Calculations on MgCo2(PO4)2F2 in No. 2 with r2SCAN+U yield a maximum spin moment within an atomic sphere of 3.05 μ_B.
With r2SCAN+rVV10, we obtain for K2MnTe2 in No. 72 a ⟨V_Bader⟩(K) of 23.6 Å³, a ⟨V_Bader⟩(Mn) of 15.7 Å³ and a ⟨V_Bader⟩(Te) of 57.1 Å³.